{"formula": "TiNbMo", "sg": "P3m1", "case": "Ta substituting for Mo, 1 in 9", "xc": "vdW-DF2", "remark": "doubtful: it includes the strain energy of another functional's geometry", "ΔE_sub [eV]": 0.3}
{"formula": "IrHfCa", "sg": "P4/nmm, No. 129", "case": "substitutional tantalum impurity at the hafnium site (TaHf), 1 in every 8 substituted", "xc": "HSE", "remark": "doubtful: it includes the strain energy of another functional's geometry", "ΔE_sub [eV]": 0.5}
{"formula": "Sn₂RhHf₆", "sg": "P6̄2m, No. 189", "case": "substitutional niobium impurity at the hafnium site (NbHf) (13-fold site), 1 in every 18 substituted", "xc": "GGA-PBEsol", "ΔE_sub [eV]": 0.5}
{"formula": "TiZr₂HfN₄", "sg": "P4mm, No. 99", "case": "substitutional niobium impurity at the zirconium site (NbZr) (site 1 of 2), 1 in every 8 substituted", "xc": "r2SCAN+D3(BJ)+SOC", "remark": "doubtful: it includes the strain energy of another functional's geometry", "ΔE_sub [eV]": 1.4}
{"formula": "VFr₂Br₆", "sg": "Fm3̄m, No. 225", "case": "substitutional iron impurity at the vanadium site (Fe_{V}), 1 in every 4 substituted", "xc": "r²SCAN", "ΔE_sub [eV]": 2.3}
{"formula": "In₂PtMg₆", "sg": "P31m, No. 157", "case": "substitutional silver impurity at the indium site (AgIn), 1 in every 12 substituted", "xc": "r²SCAN", "ΔE_sub [eV]": 0.1}
{"formula": "Nb3Rh", "sg": "Pm-3n", "case": "Co substituting for Rh, 1 in 8", "xc": "GGA-PBEsol", "ΔE_sub [eV]": 0.9}
{"formula": "Hf6InSb", "sg": "Pm-3", "case": "Pb substituting for Sb, 1 in 4", "xc": "HSE", "remark": "doubtful: it includes the strain energy of another functional's geometry", "ΔE_sub [eV]": 1.0}
{"formula": "V", "sg": "Im-3m", "case": "Sb substituting for V, 1 in 32", "xc": "r2SCAN+SOC", "ΔE_sub [eV]": -0.9}
{"formula": "RuV₅Ge₂", "sg": "P4̄m2, No. 115", "case": "substitutional palladium impurity at the ruthenium site (Pd_{Ru}), 1 in every 4 substituted", "xc": "r2SCAN+rVV10", "ΔE_sub [eV]": 1.1}
{"formula": "AuMn₂S₄", "sg": "Fd3̄m, No. 227", "case": "substitutional bismuth impurity at the gold site (BiAu), 1 in every 4 substituted", "xc": "GGA-PBEsol", "ΔE_sub [eV]": 1.1}
{"formula": "AlPdFeHf", "sg": "I4̄m2, No. 119", "case": "substitutional cadmium impurity at the aluminum site (CdAl), 1 in every 8 substituted", "xc": "r²SCAN", "ΔE_sub [eV]": 1.4}